MnP4 [Cc, No. 9] by r²SCAN => nonpolar reference energy per atom above the polar state 66.5 meV/atom